Task: estimate the the study of adsorption in the RPA (on RPBE's orbitals and r2SCAN's structures) result for Ba3In2O6(001) (I4/mmm, No. 139) (sites: 1).
Answer: CO adsorption energy E_ads calculated within the random-phase approximation (RPA) 0.19 eV